First-principles data

Within r²SCAN, orthorhombic Ag$_2$O$_7$V$_2$ (Fdd2, No. 43) is found to have a largest sphere-integrated spin magnetisation of 0.39 μB, an average spin splitting within 1 eV below the valence band maximum of 0.008 eV, an average spin splitting within 1 eV above the conduction band minimum of 0.010 eV and an energy of the most stable non-altermagnetic spin configuration with respect to the most stable altermagnetic one of 6.7 meV per magnetic atom.

Within PET-OMat-S (machine-learned potential), tetragonal AlCuRh$_2$ (P4/mmm, No. 123) (remark: without LO-TO splitting) is found to have a highest-frequency Γ mode without LO–TO splitting of 298 cm-1.

Within r²SCAN, the 99Ru Mössbauer effect in orthorhombic MnRu$_2$ (Cmcm, No. 63) is found to have an average Mössbauer isomer shift (IS) referenced to ruthenium metal of 0.01 mm/s.

a MgAl$_2$S$_4$/PtTeSe van der Waals heterostructure was studied in HSE06 with r2SCAN's spin-orbit shift, where its calculated energy gap of PtTeSe equals 1.13 eV and its calculated energy gap of MgAl$_2$S$_4$ equals 3.02 eV.

Within r²SCAN, rhombohedral CaHf$_3$Na$_2$O$_8$ (R3m, No. 160) is found to have a cell volume per atom of 14 Å3/atom.

Within r2SCAN+rVV10, Cu$_3$Al(100) on top of BeO(10$\bar{1}$0) is found to have a shortest film–substrate distance of 1.91 Å and an interface dipole potential of 1.12 eV.

triclinic C$_7$H$_{12}$N$_6$ (P$\bar{1}$, No. 2) was studied in r2SCAN+rVV10, where its electron effective mass at 7° from the b axis equals 3.7 m0 and its effective mass of electrons at an angle of 8° to the normal of the (100) plane equals 10 m0.

Within r2SCAN+rVV10, monoclinic NbBr$_4$ (niobium tetrabromide) (C2/m, No. 12) is found to have a convex hull distance ΔE$_{hull}$ of 0.0 meV/atom, an E$_{coh}$ per atom of 3.60 eV per atom and a mass density of 4.77 g cm⁻³. As measured, NbBr4 (phase not stated) has a density of 4.72 g/cm³.

Within HSE06 + spin-orbit coupling, monoclinic Ag$_2$SeTe$_3$Y$_2$ (Cm, No. 8) is found to have a thermoelectric power of the undoped crystal at 600 K of 194 μV K⁻¹ and a thermoelectric power of the undoped crystal at 900 K of 87 μV K⁻¹.

Within r2SCAN+rVV10, tetragonal EuHI (P4/nmm, No. 129) is found to have an electron effective mass in the ab plane of 0.47 m0 and an effective electron mass in the c direction of 1.8 m0.

The N$_{O}$ defect in monoclinic SnPO$_3$F (tin(II) monofluorophosphate) (P2$_1$/c, No. 14) (site 4e at 0.31 0.19 0.54) was studied in HSE06, where its trap level E$_t$ − E$_v$ (0/+) equals 0.93 eV, its trap depth E$_c$ − E$_t$ (0/+) equals 3.52 eV, its trap level E$_t$ − E$_v$ (-/0) equals 1.01 eV and its trap depth E$_c$ − E$_t$ (-/0) equals 3.45 eV.

Within r²SCAN, tetragonal In$_3$Y$_5$ (I4/mcm, No. 140) is found to have a cell volume per atom of 29 Å3/atom.

hexagonal Hf$_3$In$_3$Ir$_2$ (P$\bar{6}$2m, No. 189) was studied in r²SCAN, where its ε$_2$^inter(3 eV) equals 16 and its ε$_2$^inter(5 eV) equals 13.

orthorhombic Ge$_2$Rh$_4$Y (Pnma, No. 62) was studied in r²SCAN, where its bulk modulus B$_0$ equals 184 GPa.

tetragonal MoPd$_3$ (I4/mmm, No. 139) was studied in MEAM (force field), where its bulk modulus B$_0$ equals 214 GPa.

Within PBEsol, rhombohedral BrClSr (R$\bar{3}$m, No. 166) (+1% biaxial strain in the (11-20) plane, other dimensions held) is found to have a lowest zone-center optical phonon frequency (negative if imaginary) of 57.93 cm-1, a mean high-frequency relative permittivity of 3.187 and a directionally averaged long-wavelength refractive index of 1.785.